Sr2SiSe2S2 in #11 / r²SCAN+rVV10 / volume of the unit cell (14 atoms): 357.7 Å³
ZrS2 in P63mc / HSE06+D3(BJ) / volume of the unit cell (6 atoms): 129.9 Å³
PdTeSe in P21/m / DFT-r2SCAN / volume of the unit cell: 136.4 Å³ / number of formula units Z: 2
YBiO4 in #88 / DFT-r2SCAN / volume of the unit cell: 316.8 Å³ / number of formula units Z: 4 / volume per atom: 13.20 Å³
K4SnSe4 in #62 / r²SCAN+rVV10 / volume of the unit cell (Z = 4): 1223 Å³
defect chalcopyrite CdAl2Te4 in #82 / DFT-PBE / volume of the unit cell: 471.9 Å³ / number of atoms in the cell: 14 / volume per atom: 33.71 Å³
B5AlP4As2 in P3m1 / DFT-r2SCAN / volume of the unit cell (Z = 1): 164.1 Å³
K3SmGa3B12S12I in #182 / DFT-r2SCAN / volume of the unit cell (64 atoms): 1350 Å³
Be2SnGeP4 in #82 / DFT-r2SCAN / volume of the unit cell: 299.2 Å³ / number of formula units Z: 2 / volume per atom: 18.70 Å³
TaNbPt2Pd8 in #12 / r²SCAN+SOC / volume of the unit cell (24 atoms): 366.3 Å³
HgIn4P4S in R3m / DFT-r2SCAN / volume of the unit cell (hexagonal axes, 30 atoms): 774.4 Å³ / volume per atom: 25.81 Å³
Al2SbBi in R-3m / DFT-r2SCAN / volume of the unit cell (hexagonal axes): 297.1 Å³ / number of atoms in the cell: 12 / volume per atom: 24.76 Å³